Calculated properties

r²SCAN + SOC predicts that conduction electrons in SnMgO3 (space group I4/mcm) has a thermopower at 300 K for a doping level of 1e+18 cm⁻³ of -322 μV/K, a thermopower at 300 K for a doping level of 1e+19 cm⁻³ of -142 μV/K and a thermopower at 300 K for a doping level of 1e+20 cm⁻³ of -38 μV/K.
HSE06 + SOC predicts that conduction electrons in ordered Mg0.5Zn0.5SO4 (space group P2_1/c) has a thermopower at 300 K for a doping level of 1e+18 cm⁻³ of -414 μV/K, a thermopower at 300 K for a doping level of 1e+19 cm⁻³ of -222 μV/K and a thermopower at 300 K for a doping level of 1e+20 cm⁻³ of -74 μV/K.
r²SCAN + SOC gives hole carriers in LaCaNS (space group R3m) a thermopower at 300 K for a doping level of 1e+18 cm⁻³ of 760 μV/K, a thermopower at 300 K for a doping level of 1e+19 cm⁻³ of 562 μV/K, a thermopower at 300 K for a doping level of 1e+20 cm⁻³ of 364 μV/K and a thermopower at 300 K for a doping level of 1e+21 cm⁻³ of 177 μV/K.
r²SCAN + SOC gives holes in BaGaSbO5 (space group C2/c) a thermopower at 300 K for a doping level of 1e+18 cm⁻³ of 712 μV/K, a thermopower at 300 K for a doping level of 1e+19 cm⁻³ of 514 μV/K, a thermopower at 300 K for a doping level of 1e+20 cm⁻³ of 316 μV/K and a thermopower at 300 K for a doping level of 1e+21 cm⁻³ of 127 μV/K.
HSE06 + SOC gives hole carriers in ordered Ga0.125Al0.875N (space group Cm) a thermopower at 300 K for a doping level of 1e+18 cm⁻³ of 543 μV/K, a thermopower at 300 K for a doping level of 1e+19 cm⁻³ of 347 μV/K, a thermopower at 300 K for a doping level of 1e+20 cm⁻³ of 164 μV/K and a thermopower at 300 K for a doping level of 1e+21 cm⁻³ of 73 μV/K.
r²SCAN + SOC gives electrons in pyrochlore Sc2Si2O7 (space group Fd-3m) a thermopower at 300 K for a doping level of 1e+18 cm⁻³ of -816 μV/K, a thermopower at 300 K for a doping level of 1e+19 cm⁻³ of -618 μV/K, a thermopower at 300 K for a doping level of 1e+20 cm⁻³ of -421 μV/K and a thermopower at 300 K for a doping level of 1e+21 cm⁻³ of -232 μV/K.
HSE06 + SOC predicts that conduction electrons in Sn2ZnBeAs4 (space group I-4) has a thermopower at 300 K for a doping level of 1e+18 cm⁻³ of -295 μV/K, a thermopower at 300 K for a doping level of 1e+19 cm⁻³ of -164 μV/K, a thermopower at 300 K for a doping level of 1e+20 cm⁻³ of -70 μV/K and a thermopower at 300 K for a doping level of 1e+21 cm⁻³ of -45 μV/K.
r²SCAN + SOC gives hole carriers in CdNaSb (space group Pnma) (remark: The undoped crystal's own electrons and holes change the coefficient by 10 μV/K or more up to 10¹⁸ per cm³ at 300 K, up to 10¹⁹ at 600 K and up to 10²⁰ at 900 K, and the second set's often at heavier doping and lower temperature too. Those values, of which some even have their sign reversed, hang on the gap, and on giving electrons and holes the same relaxation time. r2SCAN usually makes a gap too narrow. HSE06 gives these bands a gap of 0.43 eV) a thermopower at 300 K for a doping level of 1e+18 cm⁻³ of 385 μV/K, a thermopower at 300 K for a doping level of 1e+19 cm⁻³ of 224 μV/K, a thermopower at 300 K for a doping level of 1e+20 cm⁻³ of 99 μV/K and a thermopower at 300 K for a doping level of 1e+21 cm⁻³ of 25 μV/K.
HSE06 + SOC gives hole carriers in cinnabar-type HgTe a thermopower at 300 K for a doping level of 1e+18 cm⁻³ of 546 μV/K, a thermopower at 300 K for a doping level of 1e+19 cm⁻³ of 348 μV/K, a thermopower at 300 K for a doping level of 1e+20 cm⁻³ of 157 μV/K and a thermopower at 300 K for a doping level of 1e+21 cm⁻³ of 42 μV/K.
r²SCAN + SOC predicts that hole carriers in o-HfO2 (space group Pca2_1) has a thermopower at 300 K for a doping level of 1e+18 cm⁻³ of 632 μV/K, a thermopower at 300 K for a doping level of 1e+19 cm⁻³ of 436 μV/K, a thermopower at 300 K for a doping level of 1e+20 cm⁻³ of 250 μV/K and a thermopower at 300 K for a doping level of 1e+21 cm⁻³ of 118 μV/K.
r²SCAN + SOC predicts that conduction electrons in CsCaCO3F (space group P-62m) has a thermopower at 300 K for a doping level of 1e+18 cm⁻³ of -420 μV/K, a thermopower at 300 K for a doping level of 1e+19 cm⁻³ of -228 μV/K and a thermopower at 300 K for a doping level of 1e+20 cm⁻³ of -78 μV/K.
HSE06 + SOC gives hole carriers in HP-clinoenstatite MgSiO3 a thermopower at 300 K for a doping level of 1e+18 cm⁻³ of 699 μV/K, a thermopower at 300 K for a doping level of 1e+19 cm⁻³ of 501 μV/K, a thermopower at 300 K for a doping level of 1e+20 cm⁻³ of 306 μV/K and a thermopower at 300 K for a doping level of 1e+21 cm⁻³ of 133 μV/K.
HSE06 + SOC gives conduction electrons in Zn3Te2Se (space group Cc) a thermopower at 300 K for a doping level of 1e+18 cm⁻³ of -230 μV/K, a thermopower at 300 K for a doping level of 1e+19 cm⁻³ of -80 μV/K and a thermopower at 300 K for a doping level of 1e+20 cm⁻³ of -22 μV/K.
HSE06 + SOC gives hole carriers in ZnMgCaF6 (space group P-31c) (remark: The holes are so heavy that they may hop rather than move in bands, which the calculation assumes) a thermopower at 300 K for a doping level of 1e+18 cm⁻³ of 816 μV/K, a thermopower at 300 K for a doping level of 1e+19 cm⁻³ of 618 μV/K, a thermopower at 300 K for a doping level of 1e+20 cm⁻³ of 420 μV/K and a thermopower at 300 K for a doping level of 1e+21 cm⁻³ of 226 μV/K.
r²SCAN + SOC predicts that electrons in ErWC2 (space group Pnma) (remark: The undoped crystal's own electrons and holes change the coefficient by 10 μV/K or more up to 10²¹ per cm³ at 300 K, up to 10²¹ at 600 K and up to 10²¹ at 900 K, and the second set's often at heavier doping and lower temperature too. Those values hang on the overlap, and on giving electrons and holes the same relaxation time. r2SCAN can close a real gap) has a thermopower at 300 K for a doping level of 1e+18 cm⁻³ of -2 μV/K, a thermopower at 300 K for a doping level of 1e+19 cm⁻³ of -2 μV/K, a thermopower at 300 K for a doping level of 1e+20 cm⁻³ of -2 μV/K and a thermopower at 300 K for a doping level of 1e+21 cm⁻³ of 0 μV/K.
HSE06 + SOC gives electrons in Na3Bi (space group Fm-3m) a thermopower at 300 K for a doping level of 1e+18 cm⁻³ of -77 μV/K, a thermopower at 300 K for a doping level of 1e+19 cm⁻³ of -53 μV/K and a thermopower at 300 K for a doping level of 1e+20 cm⁻³ of -56 μV/K.
r²SCAN + SOC gives conduction electrons in Zn2Na2Si2O7 (space group Ama2) a thermopower at 300 K for a doping level of 1e+18 cm⁻³ of -392 μV/K, a thermopower at 300 K for a doping level of 1e+19 cm⁻³ of -202 μV/K and a thermopower at 300 K for a doping level of 1e+20 cm⁻³ of -64 μV/K.
HSE06 + SOC predicts that conduction electrons in Mo2WSe2S4 (space group P3m1) has a thermopower at 300 K for a doping level of 1e+18 cm⁻³ of -485 μV/K, a thermopower at 300 K for a doping level of 1e+19 cm⁻³ of -287 μV/K, a thermopower at 300 K for a doping level of 1e+20 cm⁻³ of -99 μV/K and a thermopower at 300 K for a doping level of 1e+21 cm⁻³ of -42 μV/K.
r²SCAN + SOC gives hole carriers in UCd2O5 (space group C2/c) a thermopower at 300 K for a doping level of 1e+18 cm⁻³ of 691 μV/K, a thermopower at 300 K for a doping level of 1e+19 cm⁻³ of 492 μV/K, a thermopower at 300 K for a doping level of 1e+20 cm⁻³ of 295 μV/K and a thermopower at 300 K for a doping level of 1e+21 cm⁻³ of 104 μV/K.
r²SCAN + SOC gives hole carriers in AuLi3O3 (space group P4_2/mnm) a thermopower at 300 K for a doping level of 1e+18 cm⁻³ of 665 μV/K, a thermopower at 300 K for a doping level of 1e+19 cm⁻³ of 466 μV/K, a thermopower at 300 K for a doping level of 1e+20 cm⁻³ of 271 μV/K and a thermopower at 300 K for a doping level of 1e+21 cm⁻³ of 95 μV/K.
HSE06 + SOC gives hole carriers in HfCu4Te4 (space group I-42m) a thermopower at 300 K for a doping level of 1e+18 cm⁻³ of 483 μV/K, a thermopower at 300 K for a doping level of 1e+19 cm⁻³ of 295 μV/K, a thermopower at 300 K for a doping level of 1e+20 cm⁻³ of 158 μV/K and a thermopower at 300 K for a doping level of 1e+21 cm⁻³ of 76 μV/K.
HSE06 + SOC predicts that conduction electrons in WLa2N4 (space group Fddd) has a thermopower at 300 K for a doping level of 1e+18 cm⁻³ of -386 μV/K, a thermopower at 300 K for a doping level of 1e+19 cm⁻³ of -197 μV/K and a thermopower at 300 K for a doping level of 1e+20 cm⁻³ of -61 μV/K.
HSE06 + SOC gives electrons in SrSi2B2O8 (space group Pnma) a thermopower at 300 K for a doping level of 1e+18 cm⁻³ of -409 μV/K, a thermopower at 300 K for a doping level of 1e+19 cm⁻³ of -218 μV/K and a thermopower at 300 K for a doping level of 1e+20 cm⁻³ of -71 μV/K.